Formula, Space group, Case, Functional, Surface energy [J/m²]
LaCaSb2, R-3m, (10-11) surface, r2SCAN, 0.50